When Ga2Te2Se (Cc) is calculated with r2SCAN+rVV10, the magnetization M is 0.00 Bohr magnetons per atom. We ran r2SCAN+U+rVV10 on Sn2CrCsBr8 (No. 2) and found that its magnetization M is 0.00 Bohr magnetons per atom. We ran r2SCAN meta-GGA on Zn3Sc2 (No. 63) and found that its magnetization M is 0.00 Bohr magnetons per atom. We ran r2SCAN meta-GGA on CoLa2O4 (No. 139) and found that its magnetization M is 0.00 Bohr magnetons per atom. When Ru2CoNi2Al3 (R3m) is calculated with vdW-DF-cx, the magnetization M is 0.30 Bohr magnetons per atom. We ran AM05+U on UOTe (No. 129) and found that its magnetization M is 0.67 Bohr magnetons per atom. We ran r2SCAN+U on La3NpO4Cl4 (P4mm) and found that its magnetization M is 0.33 Bohr magnetons per atom. When Mo2MnGa (Fm-3m) is calculated with DFT (PBEsol), the magnetization M is 0.00 Bohr magnetons per atom. When SnNi6Mn (No. 187) is calculated with r2SCAN meta-GGA, the magnetization M is 0.85 Bohr magnetons per atom. When UIBr3 (No. 12) is calculated with r2SCAN+rVV10, the magnetization M is 0.00 Bohr magnetons per atom. We ran r2SCAN meta-GGA on CuLi3Ni8 (No. 164) and found that its magnetization M is 0.38 Bohr magnetons per atom. When corundum V2O3 (No. 167) (-2% biaxial strain in the (11-20) plane) is calculated with optB88-vdW, the magnetization M is 0.43 Bohr magnetons per atom. When CoPrC2 (No. 9) is calculated with DFT (PBEsol), the magnetization M is 0.47 Bohr magnetons per atom. When Gd2S2Te (No. 139) is calculated with HSE06 hybrid DFT, the magnetization M is 2.80 Bohr magnetons per atom. We ran r2SCAN meta-GGA on Sr8Ba7 (No. 136) and found that its magnetization M is 0.00 Bohr magnetons per atom. When K2Cu2(SO4)3 (P212121) is calculated with r2SCAN+U, the magnetization M is 0.00 Bohr magnetons per atom. When orthorhombic FeYO3 is calculated with r2SCAN+U, the magnetization M is 0.00 Bohr magnetons per atom. We ran r2SCAN meta-GGA on Sc6BiO12 (No. 148) and found that its magnetization M is 0.05 Bohr magnetons per atom. When Mg4O (No. 166) is calculated with r2SCAN meta-GGA, the magnetization M is 0.00 Bohr magnetons per atom. When a Cu2Co5(100) slab (No. 71) (6.2 Å film) is calculated with BEEF-vdW, the magnetization M is 1.26 Bohr magnetons per atom. We ran r2SCAN+rVV10 on NdNaBr4 (No. 2) (remark: 4f moments left out) and found that its magnetization M is 0.00 Bohr magnetons per atom. When TlPtMnTi (No. 216) is calculated with r2SCAN meta-GGA (remark: doubtful), the magnetization M is 0.72 Bohr magnetons per atom. We ran r2SCAN+rVV10 on C16H10CoN12 (No. 12) and found that its magnetization M is 0.00 Bohr magnetons per atom. We ran r2SCAN+U on Co4(SeO3)3Cl2 (Pnma) and found that its magnetization M is 0.00 Bohr magnetons per atom.